Simulation summary

Crystal  Symmetry  Functional  Result
Ca<sub>2</sub>NiAs<sub>2</sub>  Cmc2<sub>1</sub>  HSE06 hybrid DFT  sizes of the largest moments within atomic spheres (Ni) 1.12 μB
VSi<sub>2</sub>O<sub>6</sub>  Pbca  HSE06 hybrid DFT  sizes of the largest moments within atomic spheres (V) 0.77 μB
Rb<sub>2</sub>KMoO<sub>4</sub>  C2  HSE06 hybrid DFT  sizes of the largest moments within atomic spheres (Mo) 0.40 μB
Rb2CoBeH6  P-3m1  HSE06 hybrid DFT  sizes of the largest moments within atomic spheres (Co) 0.85 μB
RbIn2TiI6  P1  HSE06 hybrid DFT  sizes of the largest moments within atomic spheres (Ti) 0.94 μB
CaMn<sub>3</sub>V<sub>4</sub>O<sub>12</sub>  C2/m  HSE06 hybrid DFT  sizes of the largest moments within atomic spheres (Mn) 3.77 μB; sizes of the largest moments within atomic spheres (V) 1.43 μB
K<sub>3</sub>NaCd<sub>2</sub>F<sub>9</sub>  P-3m1  HSE06 hybrid DFT  sizes of the largest moments within atomic spheres (Cd) 0.12 μB; sizes of the largest moments within atomic spheres (F) 0.11 μB
CrVO<sub>3</sub>  P1  HSE06 hybrid DFT  sizes of the largest moments within atomic spheres (Cr) 2.43 μB; sizes of the largest moments within atomic spheres (V) 1.51 μB
HgFe<sub>2</sub>Br<sub>6</sub>Cl<sub>2</sub>  P-3  HSE06 hybrid DFT  sizes of the largest moments within atomic spheres (Fe) 3.84 μB; sizes of the largest moments within atomic spheres (Cl) 0.20 μB; sizes of the largest moments within atomic spheres (Br) 0.11 μB
Rh(Se<sub>2</sub>O<sub>5</sub>)(SeO<sub>4</sub>)  Cc  HSE06 hybrid DFT  sizes of the largest moments within atomic spheres (Rh) 0.54 μB; sizes of the largest moments within atomic spheres (O) 0.11 μB
Cu3MgO4  Pmm2  HSE06 hybrid DFT  sizes of the largest moments within atomic spheres (Cu) 0.75 μB; sizes of the largest moments within atomic spheres (O) 0.12 μB
TlFeMo2O8  Pnma  HSE06 hybrid DFT  sizes of the largest moments within atomic spheres (Fe) 4.07 μB
BaSrNiO<sub>4</sub>  I4mm  HSE06 hybrid DFT  sizes of the largest moments within atomic spheres (Ni) 0.92 μB; sizes of the largest moments within atomic spheres (O) 0.27 μB
titanium(III) phosphate  Pnma  HSE06 hybrid DFT  sizes of the largest moments within atomic spheres (Ti) 0.70 μB
FeP<sub>2</sub>O<sub>7</sub>  Cc  HSE06 hybrid DFT  sizes of the largest moments within atomic spheres (Fe) 3.98 μB; sizes of the largest moments within atomic spheres (O) 0.53 μB
RbMnSn<sub>2</sub>Br<sub>8</sub>  P-1  HSE06 hybrid DFT  sizes of the largest moments within atomic spheres (Mn) 4.36 μB